Computed values

Within r²SCAN, Y₈GeSe₄S₃ (space group R3̄m) is found to have a mean Y Bader volume of 15.8 Å³, a mean Ge Bader volume of 32.7 Å³, a mean Se Bader volume of 31.8 Å³ and a mean S Bader volume of 27.7 Å³.
TlPbYF₆ (space group P4₂nm) was studied in r²SCAN, where its number of 6s electrons per thallium atom in filled states equals 1.9, its occupied Tl 6s band center relative to the valence band maximum equals -1.88 eV, its number of 6p electrons per thallium atom in filled states equals 0.4, its occupied Tl 6p band center relative to the valence band maximum equals -3.02 eV, its number of 6s electrons per lead atom in filled states equals 1.9 and its occupied Pb 6s band center relative to the valence band maximum equals -4.69 eV.
Within r²SCAN, NpAs₂ (space group P4/nmm) is found to have a R(450 nm) of 43 %, a R(550 nm) of 51 %, a R(633 nm) of 49 % and a R(650 nm) of 49 %.
H₄MnO₂Cl₂ (space group C2/m) (uniaxial [001] strain of -3%) was studied in GGA-PBEsol (remark: not the ground state), where its net magnetization equals 0.56 Bohr magnetons per atom.
CsTlSn2Cl6 (space group C2/c) was studied in r2SCAN+rVV10, where its energy above the convex hull equals 36 meV/atom, its cohesive energy per atom equals 3.24 eV atom⁻¹, its density equals 4.02 g/cm3 and its ΔEf with SOC equals -1.422 eV atom⁻¹.
Within r²SCAN, Sc7As2Te2 (space group Imm2) is found to have an elastic stiffness C44 of 33.4 GPa, an elastic stiffness C55 of 60.6 GPa and an elastic stiffness C66 of 59.8 GPa.
Within r²SCAN, Sb₂AsSe (space group C2/m) (remark: doubtful: the cells may differ in a second way, such as a distortion that only some of them made, so their differences needn't come from the stated change) is found to have a D(E) averaged from about 0.4 eV below to about 0.4 eV above EF of 0.497 states/eV per atom and a Γ-point frequency of the computational cell's topmost phonon branch of 152.2 cm-1.
Within HSE, Mg4TeSe3 (space group Pm-3m) (+1% biaxial strain in the (111) plane) is found to have an a of 5.624 Å, a density of 4.311 g/cm3, a mean nearest-neighbour (NN) spacing of 2.812 Å, a distance from magnesium to the closest atom in its first coordination shell of 2.812 Å, a longest center-to-vertex distance in the Mg coordination polyhedron of 2.812 Å and a lattice strain perpendicular to the (111) planes of -0.575 %.
Within r2SCAN+SOC, Ga₃AlBSb₅ (space group R3m) is found to have a volume of 26.8 Å³/atom.
Within GGA-PBEsol, Cs2Li2RhO4 (space group Immm) is found to have a theoretical band gap of 0.00 eV.
The (010) surface of BaSr(O2)2 (space group C2/m) (ending in BaSr(O2)2 over BaSr(O2)2, from the bulk band edges) was studied in r²SCAN, where its valence band maximum below the vacuum level equals 3.77 eV.
A Ni interstitial defect in beta-YF₃ was studied in the study of a defect (r2SCAN, against HSE06's band edges), where its defect formation energy at mid-gap under the most favorable growth conditions equals 2.80 eV and its midgap interstitial formation energy E_form relative to the elemental phase equals 2.80 eV.
Rh2O3(II)-type Ga₂O₃ (+1% (100) biaxial strain) was studied in r²SCAN, where its min. optical phonon freq. at Γ (imag. as negative) equals 134.8 cm-1, its average ε∞ equals 4.240 and its directionally averaged long-wavelength refractive index equals 2.059. In experiments on unstrained Ga2O3 (C2/m), the refractive index is 1.93. In experiments on unstrained Ga2O3 (β, C2/m), the electronic permittivity is 3.57.
Within r2SCAN+rVV10, TaAsPCl₁₃ (space group Cmc2₁) is found to have a mean Ta Bader volume of 10.7 Å³, a mean As Bader volume of 18.3 Å³, a mean P Bader volume of 5.8 Å³ and a mean Cl Bader volume of 30.8 Å³.
Within r2SCAN + spin-orbit coupling, Al2(B3O7)(OH) (space group Pnma) is found to have a valence-band spin splitting of 0.00 meV, a spin-splitting parameter α of the valence band of 0.00 eV Å, an energy separation of the spin-split conduction bands of 0.00 meV and a coefficient α of the linear-in-k spin splitting in the conduction band of 0.00 eV Å.
ordered Ba₀.₇₅Sr₀.₂₅Pt₂ (space group R3m) was studied in r²SCAN (remark: metallic, and in good metals electrons carry most of the heat), where its B/G ratio equals 2.63, its longitudinal acoustic velocity equals 3.63 km/s, its shear sound velocity equals 1.82 km/s, its mean sound speed equals 2.05 km/s, its Debye characteristic temperature equals 221 K and its κ_min equals 0.53 W m⁻¹ K⁻¹.
Within r²SCAN, the (10-10) surface of Mn3Fe2Si3 (space group P63/mcm) is found to have a WF of 4.91 eV.
Sb-121 Moessbauer spectrometry of Yb₄Ru₇Sb₆ (space group Im3̄m) was studied in r²SCAN, where its isomeric shift of Sb referred to InSb equals 2.10 mm/s, its quadrupolar coupling constant at the Sb nucleus equals -0.55 mm/s, its electric field gradient Vzz at Sb equals 1.26 ×10²¹ V/m² and its η of the EFG at Sb equals 0.00.
Y₆MoSb₂ (space group P6̄2m) was studied in r2SCAN+rVV10, where its net magnetization equals 0.08 Bohr magnetons per atom.
C₆H₈Te₄ (space group P1) (under 4 GPa pressure) was studied in HSE06+D3(BJ), where its theoretical smallest valence-to-conduction band gap at the same k-point equals 1.095 eV and its harmonic mean of the directional hole effective masses equals 0.942 mₑ.
CsGdMnSe₃ (space group Cmcm) was studied in r2SCAN+rVV10 and HSE06, where its highest polar LO phonon frequency equals 265 cm-1.
Within r²SCAN, Ca₃ScAg₄ (space group P4/mmm) is found to have a mean net atomic charge of Ca from Bader analysis of 1.33 e, a mean net atomic charge of Sc from Bader analysis of 1.54 e and a mean net atomic charge of Ag from Bader analysis of -1.38 e.
Within r²SCAN, Cu7GaAl4 (space group P-1) is found to have an elastic stiffness C45 of -0.6 GPa, an elastic stiffness C46 of 14.7 GPa and an elastic stiffness C56 of -2.1 GPa.
Within r2SCAN+rVV10, RbLuSe₂ (space group R3̄m) is found to have a ΔEf of -1.97 eV atom⁻¹.
C₆H₁₀N₂₀O₆ (space group P1̄) was studied in HSE, where its theoretical minimum direct energy gap equals 2.73 eV and its theoretical band gap with SOC equals 2.71 eV.
Within GGA-PBEsol, Pt₂Cu₃ (space group R3̄m) (+2.4% (0001) biaxial strain, out-of-plane dimension fixed) is found to have a min. optical phonon freq. at Γ (imag. as negative) of 45.70 cm-1.
MgMnV(PO₄)₂F₂ (space group P1) was studied in r2SCAN+U, where its energy above the convex hull equals 66 meV/atom and its density equals 3.37 g/cm3.
Within r2SCAN shifted to the HSE06 gap, Ag₂TeO₄ (space group C2/c) is found to have a theoretical absorption onset energy minus bandgap of 0.34 eV, a threshold energy for direct absorption of 10 per micrometer of 3.21 eV, a 589 nm absorption coefficient due to k-conserving transitions of 3.0 per μm and a η_max of an ideal 0.5 μm thick solar cell (direct transitions only) of 25.2 %.
Within WC, BaAgO₂ (space group Cmmm) is found to have a D(E) averaged from about 0.2 eV below to about 0.2 eV above EF of 0.478 states/eV per atom.
Within r²SCAN, YScIn₂N₄ (space group I4̄m2) (remark: doubtful) is found to have a harmonic mean of the directional hole effective masses of 0.818 mₑ.
MgSc₂SiO₆ (space group R3̄) was studied in DSH, where its theoretical band gap equals 8.08 eV.
Mn2Ni3Pt3 (space group Pmmm) was studied in r²SCAN, where its net magnetization equals 1.34 Bohr magnetons per atom.